1. MgFe2PdO6 (space group R3, no. 146): r2SCAN+U vib. entropy (50 K) 5 J/(mol K), vib. entropy (100 K) 27 J/(mol K), vib. entropy (200 K) 95 J/(mol K), vib. entropy (298 K) 161 J/(mol K), vib. entropy (600 K) 310 J/(mol K), vib. entropy (1000 K) 431 J/(mol K)
2. ZrSnSe4 (space group Imm2, no. 44): r2SCAN+rVV10 vib. entropy (50 K) 36.0 J/(mol K), vib. entropy (100 K) 94.2 J/(mol K), vib. entropy (200 K) 180.0 J/(mol K), vib. entropy (298 K) 235.8 J/(mol K), vib. entropy (600 K) 337.8 J/(mol K), vib. entropy (1000 K) 414.0 J/(mol K)
3. Zn2MnO4 (space group P4322, no. 95): r2SCAN+U vib. entropy (50 K) 5.6 J/(mol K), vib. entropy (100 K) 27.3 J/(mol K), vib. entropy (200 K) 79.1 J/(mol K), vib. entropy (298 K) 126.0 J/(mol K), vib. entropy (600 K) 230.3 J/(mol K), vib. entropy (1000 K) 315.7 J/(mol K)
4. AlSnO(BO3) (space group Pnma, no. 62): DFT-r2SCAN vib. entropy (50 K) 6.3 J/(mol K), vib. entropy (100 K) 23.1 J/(mol K), vib. entropy (200 K) 64.4 J/(mol K), vib. entropy (298 K) 103.6 J/(mol K), vib. entropy (600 K) 196.0 J/(mol K), vib. entropy (1000 K) 276.5 J/(mol K)
5. rhombohedral NdOF (space group R-3m, no. 166): DFT-r2SCAN vib. entropy (50 K) 4.2 J/(mol K), vib. entropy (100 K) 17.7 J/(mol K), vib. entropy (200 K) 46.8 J/(mol K), vib. entropy (298 K) 70.2 J/(mol K), vib. entropy (600 K) 118.2 J/(mol K), vib. entropy (1000 K) 155.4 J/(mol K)
6. Sc2Se2S (space group Immm, no. 71): DFT-r2SCAN vib. entropy (50 K) 12.5 J/(mol K), vib. entropy (100 K) 48.5 J/(mol K), vib. entropy (200 K) 112.5 J/(mol K), vib. entropy (298 K) 157.5 J/(mol K), vib. entropy (600 K) 241.0 J/(mol K), vib. entropy (1000 K) 304.0 J/(mol K)
7. SrFe2(P2O7)2 (space group P-1, no. 2): r2SCAN+U vib. entropy (50 K) 25 J/(mol K), vib. entropy (100 K) 86 J/(mol K), vib. entropy (200 K) 223 J/(mol K), vib. entropy (298 K) 344 J/(mol K), vib. entropy (600 K) 622 J/(mol K), vib. entropy (1000 K) 865 J/(mol K)
8. Ca(VO)2(PO4)2 (space group Fdd2, no. 43): r2SCAN+U vib. entropy (50 K) 9 J/(mol K), vib. entropy (100 K) 48 J/(mol K), vib. entropy (200 K) 144 J/(mol K), vib. entropy (298 K) 232 J/(mol K), vib. entropy (600 K) 435 J/(mol K), vib. entropy (1000 K) 610 J/(mol K)